First-principles data

* Au4LaCa (space group #119): r²SCAN Ca 3d partial density of states at the Fermi level per eV per Ca atom 0.29, La 5d partial density of states at the Fermi level per eV per La atom 0.85, La 4f partial density of states at the Fermi level per eV per La atom 0.079, Au 5d partial density of states at the Fermi level per eV per Au atom 0.048
* Cu2RhHf(101) slab (space group #139), terminated by Cu over Rh: r²SCAN WF 4.4 eV
* Na4KI5 (space group R-3m): mBJ CBM effective mass 0.37 m₀
* Al2In4N5As (space group #156): r2SCAN+rVV10 mean density of states in a window of roughly ±0.4 eV centred on E_F 0.148 states/eV per atom
* Nb2Ta2CN2 (space group Imm2): GGA-PBEsol mean atomic volume 12 Å3/atom
* K2AsOF5 (space group #107): GGA-PBEsol G_H 9.01 GPa, VRH-averaged elastic modulus E 23.37 GPa, elastic tensor component C11 33.30 GPa, elastic tensor component C12 12.45 GPa, elastic tensor component C13 13.05 GPa, elastic tensor component C33 28.81 GPa
* Pr4SbSe3 (space group #65): r2SCAN+rVV10 modulus of elasticity in shear 37 GPa, Young modulus 95 GPa
* ordered Ba0.5Sr1.5PdO2F2 (space group #99): r²SCAN average QTAIM charge of Ba 1.60 e, average QTAIM charge of Sr 1.66 e, average QTAIM charge of Pd 0.78 e, average QTAIM charge of O -1.17 e, average QTAIM charge of F -0.86 e
* CuNiBi2In8 (space group I4/mmm): GGA-PBEsol formation energy per atom 0.0 eV atom⁻¹
* Sr2MgAu (space group Amm2): r²SCAN Sr 4d partial density of states at the Fermi level per eV per Sr atom 0.75, Au 5d partial density of states at the Fermi level per eV per Au atom 0.038
* LuYH4 (space group #129), 2 + 2 superlattice: WC calculated band gap 0.0 eV
* EuLi2SiO4 (space group #152), at 600 K: r²SCAN phonon frequency below which 50% of the heat is carried 54 cm⁻¹, phonon frequency below which 90% of the heat is carried 218 cm⁻¹
* C2H4N4 (space group #14), at 0.5 GPa: evGW0@PBEsol calculated band gap 7.8 eV
* NiBaSi (space group #64): r²SCAN per-atom electron population of the occupied Ba(5p) states 6.0, centre of gravity of the occupied Ba 5p states with respect to the Fermi energy -13.76 eV, per-atom electron population of the occupied Ni(3d) states 8.9, centre of gravity of the occupied Ni 3d states with respect to the Fermi energy -2.05 eV, per-atom electron population of the occupied Si(3p) states 3.6, centre of gravity of the occupied Si 3p states with respect to the Fermi energy -2.36 eV
* BeSiAsP (space group #24), at 600 K: r²SCAN κ_L ∥ a (within one 100 nm grain) 16 W/(m·K), lattice thermal conductivity κ_L of an individual 100 nm crystallite along the b axis 17 W/(m·K), κ_L along c in a single 100 nm grain 11 W/(m·K)
* Mn2RhN (space group R-3m): r²SCAN average volume of manganese atoms by Bader partitioning 9.4 Å^3, average volume of rhodium atoms by Bader partitioning 17.6 Å^3, average volume of nitrogen atoms by Bader partitioning 9.9 Å^3